formula, symmetry, theory, result
P63/mmc WSe2(0001) on P63/mmc BaAgSb(0001), -, r2SCAN+rVV10 with HSE06 band edges, valence band offset (film relative to the substrate) -1.35 eV; conduction band offset (film relative to the substrate) -0.285 eV
Ni16 Si7 Ta6, "Fm-3m, no. 225", r2SCAN, calculated E_gap 0.00 eV